Computed values

Task: estimate the PBEsol+DMFT result for PtNi2Si4 (space group R-3m) (at 3 GPa).
Answer: γ_el 4.431 mJ/(mol K²)

Task: estimate the PBEsol+DMFT result for MnCrIr₆ (space group P-6m2, No. 187).
Answer: γ_el 38.920 mJ/(mol K²)

Q: What does PBEsol+DMFT give for ZrNi₂Ge (space group P6₃/mmc, No. 194)?
A: The γ_el is 9.540 mJ/(mol K²).

Task: estimate the PBEsol+DMFT result for B2 TiRu (space group Pm-3m) (-1.5% uniaxial strain along [111]).
Answer: γ_el 1.316 mJ/(mol K²)

Task: estimate the PBEsol+DMFT result for NbCd2Ag (space group P4/mmm).
Answer: γ_el 5.928 mJ/(mol K²)

Task: estimate the PBEsol+DMFT result for Mn₃FeB₃C (space group Pm, No. 6) (biaxially strained by +2.4% in the (001) plane).
Answer: γ_el 75.800 mJ/(mol K²)

Task: estimate the PBEsol+DMFT result for Co₃InC (space group Pm-3m, No. 221).
Answer: γ_el 11.490 mJ/(mol K²)

Task: estimate the PBEsol+DMFT result for V₂B (space group I4/mcm, No. 140).
Answer: γ_el 5.379 mJ/(mol K²)

Task: estimate the PBEsol+DMFT result for Co2Ga2Ge (space group P-3m1).
Answer: γ_el 9.770 mJ/(mol K²)

Q: What does PBEsol+DMFT give for TcPt₃O₆ (space group Cmmm, No. 65) (biaxially strained by +1.5% in the (010) plane)?
A: The γ_el is 6.95 mJ/(mol K²).

Q: What does PBEsol+DMFT give for Ti₅TaCo₆ (space group Cmmm, No. 65)?
A: The γ_el is 73.73 mJ/(mol K²).

Task: estimate the PBEsol+DMFT result for Mo₃Ir (space group Pm-3n, No. 223).
Answer: γ_el 13.196 mJ/(mol K²)